r2SCAN+rVV10 predicts that the (100) BiAsTe₃ surface in P2₁/m, No. 11 (outermost layer Te, subsurface AsTe, from the bulk band edges) has an E_vac − E_VBM of 5.19 eV.
HSE06 gives the (10-10) surface of Sc2AlF9 in P-3m1 (ending in half a plane of F over F, from the bulk band edges) a surface EA of 2.90 eV.
r2SCAN+U with spin–orbit coupling predicts that SrNiTeO₆ in P312, No. 149 (remark: The holes are so heavy that they may hop rather than move in bands, which the calculation assumes) has a thermoelectric power of the undoped crystal at 900 K of -427 uV/K.
r2SCAN predicts that LiSr₃Cd in Cmcm, No. 63 has a density of electronic states at εF of 1.03 per eV per atom.
HSE06+BSE predicts that HfZrO₄ in P4̄m2, No. 115 has a binding energy of the lowest zero-momentum exciton of 0.423 eV, an excitation energy of the lowest-lying bright excitonic state of 5.413 eV and a real part of the complex refractive index at 589 nm with excitonic effects of 2.320.
r2SCAN predicts that Y₆Zn₅Ga in Cmmm, No. 65 has an average imaginary part of the interband relative permittivity (800–2500 nm) of 14.
r2SCAN gives La14Co3Au6 in P3m1 a mean La Bader volume of 26.8 Å3, a mean Co Bader volume of 27.6 Å3 and a mean Au Bader volume of 36.7 Å3.
r2SCAN gives β-B2O3 in Cmc21 (at 600 K) a cubic anharmonicity of the forces at classical thermal amplitudes as a percentage of the harmonic term of 14, a percentage contribution of four-phonon processes to the scattering of heat-carrying phonons of 5 and a percentage contribution of tunneling to thermal conductivity of 2.
M06 predicts that La₂C₂N₄ClF in Pm, No. 6 has a theoretical minimum direct band gap of 5.617 eV.
r2SCAN+rVV10 with HSE06 band edges gives N on Se's site in Al2Se3 in Cc (site 4a at 0.16 0.08 0.38) (remark: further charges may be stable) an unpaired-electron count n_unp at a net charge of 0 of 1 and an unpaired-electron count n_unp at a net charge of -1 of 0.00.
r2SCAN gives CaTaGe3 in P63/mmc an orbital-resolved DOS at EF for Ca 3d (eV⁻¹ per Ca atom) of 0.089, an orbital-resolved DOS at EF for Ta 5d (eV⁻¹ per Ta atom) of 0.51, an orbital-resolved DOS at EF for Ge 4s (eV⁻¹ per Ge atom) of 0.023 and an orbital-resolved DOS at EF for Ge 4p (eV⁻¹ per Ge atom) of 0.14.
r2SCAN+rVV10 predicts that CdAl4Sb4S in R3m (at 600 K) has a single-grain lattice thermal conductivity κl (a axis, 100 nm grain) of 4.2 W m-1 K-1, a b-axis lattice thermal conductivity of a single 100 nm grain of 4.2 W m-1 K-1 and a κL along c in a single 100 nm grain of 1.5 W m-1 K-1.
r2SCAN predicts that SmRh₃ in P6₃/mmc, No. 194 has a bare conduction-electron plasma energy Ep of 3.73 eV, a minimum unscreened plasma energy over polarizations of 3.38 eV, an energy of the lowest plasmon mode of 10.09 eV, a negative of the ratio of the real to the imaginary part of the permittivity at 633 nm of 0.37, a solar absorptance αs (opaque) of 33 % and a visible light transmittance of a 10 nm film of 17 %.
r2SCAN with spin–orbit coupling predicts that FePd₄Cu₄ in I4/mmm, No. 139 has a magnetocrystalline anisotropy coefficient of 0.23 MJ/m³, a magnetic anisotropy energy (MAE) of 0.17 meV per magnetic atom, a μ₀H_K of 1.4 T, a magnetic hardness parameter of 1.30, an upper limit of the energy product of 34 kJ/m³ and a spin magnetization μ₀M of 0.41 T.
r2SCAN with HSE06's shift gives amorphous Ge37Ti28Al24Si11 oxide (remark: a learned potential made the glass) a theoretical Tauc bandgap Eg of 4.479 eV and a refractive index (633 nm) of 1.846.
r2SCAN+rVV10 gives Cu2SbTe2 in P63/mmc a density of states at the Fermi level with spin-orbit coupling of 0.44 per eV per atom.
r2SCAN+rVV10 predicts that InP(111)B [F4̄3m]/Bi₂Te₂S(0001) [R3̄m] has a work per unit area to separate the interface into two free surfaces of 0.371 J/m² and a shortest interfacial contact distance of 3.28 angstrom.
r2SCAN gives cadmoselite (CdSe) (under biaxial strain of +2% in the (101̄0) plane) a lowest ω_opt(Γ) (< 0 if imaginary) of 35.41 cm⁻¹.
r2SCAN+rVV10 gives chalcopyrite ZnSiSb₂ (temperature: 600 K) a single-grain lattice thermal conductivity κl (a axis, 100 nm grain) of 4.3 W m-1 K-1, a b-axis lattice thermal conductivity of a single 100 nm grain of 4.3 W m-1 K-1 and a κL along c in a single 100 nm grain of 3.5 W m-1 K-1.
r2SCAN+rVV10 predicts that Cs₂NaInI₄ in P2/m, No. 10 has an electron DOS effective mass of 0.66 m₀, an effective density of states in the conduction band at 300 K of 1.4e+19 cm^-3, a gap to the next-higher conduction band of 0.70 eV, a hole effective mass of 1.6 m₀, a valence band DOS mass of 2.3 m₀ and a valence-band effective DOS at 300 K of 8.5e+19 cm^-3.
r2SCAN gives Sr₂Au₃Zn₅ in P4̄m2, No. 115 a mean atoms-in-molecules (AIM) charge on Sr of 1.43 e, a mean atoms-in-molecules (AIM) charge on Au of -0.79 e and a mean atoms-in-molecules (AIM) charge on Zn of -0.10 e.
SevenNet-l3i5 (machine-learned potential) predicts that GdAgO₂ in R3̄m, No. 166 has an E_form of -2.22 eV/atom.
r2SCAN shifted to the HSE06 gap predicts that AgCdO₂ in C2/m, No. 12 has a static refractive index n(0) of 4.06, an electronic contribution to the dielectric constant of 16.5, a static electronic birefringence of 2.501, a Δn(589 nm) of 1.867 and an E_onset (direct absorption, α = 1/μm) of 0.96 eV.
r2SCAN gives Co₂FeGa in P4/mmm, No. 123 (remark: metallic, and in good metals electrons carry most of the heat) an electronic thermal conductivity at 300 K from the Wiedemann–Franz law (PBEsol) of 67 W m-1 K-1, a Pugh ratio (K/G) of 1.95, a longitudinal wave speed cL of 6.15 km/s, a transverse acoustic velocity of 3.39 km/s, a Debye sound velocity vD of 3.78 km/s, a θ_Debye of 499 K and an amorphous limit of the lattice thermal conductivity of 1.4 W m-1 K-1.